First-principles data

| Formula | Space group | Theory | Remark | Result |
|---|---|---|---|---|
| monoclinic Cs4FeRuO6 | C2 | PBEsol with ACBN0's U's | - | theoretical electronic band gap from the ACBN0 pseudohybrid functional 0.59 eV |
| a-In2O3-SiO2 (33.3 mol% SiO2, balance In2O3) | - | r²SCAN+rVV10 | a learned potential made the glass | mass density 5.97 g/cc |
| hexagonal SrSb2O6 | P6_3/mcm | r2SCAN | - | Sb quadrupolar coupling constant CQ (absolute value) 51.8 MHz; max. NQR freq. (Sb) 15.6 MHz; electric field gradient (EFG) Vzz at oxygen nuclei -8.68 ×10²¹ V/m²; (Vxx − Vyy)/Vzz at the O site 0.90; O quadrupolar coupling constant CQ (absolute value) 5.37 MHz; max. NQR freq. (O) 1.44 MHz |
| triclinic BeCr2PaO6 | P1 | r²SCAN+U shifted to the HSE06 gap | - | RI at 589 nm (10° from the c axis) 2.22; index of refraction at 47° to the b-axis for a wavelength of 589 nm 2.27; real part of the refractive index at 589 nm with the electric field 20° off the a axis 2.36 |
| monoclinic Au2SiS3 | Cc | PBEsol | - | V/N 21 Å³/atom |
| monoclinic Rb2IrH7 | C2/c | r2SCAN | - | E_hull 8 meV atom⁻¹; atomization energy per atom 2.86 eV atom⁻¹; ρ 4.06 g/cc; E_form (SOC) -0.364 eV atom⁻¹ |
| monoclinic YCuAg | C2/m | r2SCAN | - | plasma frequency ωp 4.25 eV; rms electron group velocity at EF 5.50 ×10⁵ m/s; resistivity–mean free path product (ρλ) 15.7 ×10⁻¹⁶ Ω m²; min. plasma freq. 3.34 eV; maximum Drude plasma frequency 4.85 eV; ρλ product along the best axis 11.8 ×10⁻¹⁶ Ω m² |
| hexagonal LaYH2I4 | P-6m2 | r²SCAN+rVV10 | - | theoretical lowest direct bandgap 2.98 eV; theoretical energy gap including spin-orbit interaction 2.86 eV |